Sr₂PtIn₆(101̄0) surface (No. 164), 17.1 Å thick by r2SCAN => average nearest-neighbor distance ⟨d_NN⟩ 2.929 Å, geometric slab thickness excluding atomic radii 15.12 Å, shortest interatomic distance d_min 2.747 Å